DFT results

VMoPt6 (C2/m, No. 12) / r2SCAN / mean Bader charge (V): 1.40 e / mean Bader charge (Mo): 1.29 e / mean Bader charge (Pt): -0.45 e
C12H17ClN2OS (P-1, No. 2) / r²SCAN+rVV10 / mean Bader charge (C): 0.18 e / mean Bader charge (H): 0.13 e / mean Bader charge (O): -1.23 e / mean Bader charge (N): -1.32 e / mean Bader charge (S): 0.22 e / mean Bader charge (Cl): -0.76 e
Na3Y3(BO3)4 (P6_3mc, No. 186) / r2SCAN / mean Bader charge (Na): 0.89 e / mean Bader charge (Y): 2.28 e / mean Bader charge (B): 2.41 e / mean Bader charge (O): -1.60 e
alpha-Zn2V2O7 (C2/c) / r2SCAN / mean Bader charge (Zn): 1.44 e / mean Bader charge (V): 2.30 e / mean Bader charge (O): -1.07 e
NiAs-type AlP (P63/mmc) / r2SCAN / mean Bader charge (Al): 2.19 e / mean Bader charge (P): -2.19 e
Ca4Ag2Ga (R-3m) / r2SCAN / mean Bader charge (Ca): 1.29 e / mean Bader charge (Ag): -1.80 e / mean Bader charge (Ga): -1.58 e
Rb3Ce2PaTe6 (C2/m, No. 12) / r²SCAN+rVV10 / mean Bader charge (Rb): 0.78 e / mean Bader charge (Ce): 1.68 e / mean Bader charge (Pa): 1.87 e / mean Bader charge (Te): -1.26 e
PtCu6Au (P4/mmm, No. 123) / r2SCAN / mean Bader charge (Pt): -0.70 e / mean Bader charge (Cu): 0.21 e / mean Bader charge (Au): -0.57 e
K3RaI4 (P6_3/mmc, No. 194) / r²SCAN+rVV10 / mean Bader charge (K): 0.82 e / mean Bader charge (Ra): 1.02 e / mean Bader charge (I): -0.85 e
LiPuZrS4 (Imma, No. 74) / r2SCAN / mean Bader charge (Li): 0.91 e / mean Bader charge (Pu): 1.84 e / mean Bader charge (Zr): 2.20 e / mean Bader charge (S): -1.24 e
Pd2Pt6Al (P4_2/mnm, No. 136) / r2SCAN / mean Bader charge (Pd): -0.08 e / mean Bader charge (Pt): -0.34 e / mean Bader charge (Al): 2.18 e
petzite (Ag3AuTe2) / r2SCAN / mean Bader charge (Ag): 0.24 e / mean Bader charge (Au): -0.28 e / mean Bader charge (Te): -0.22 e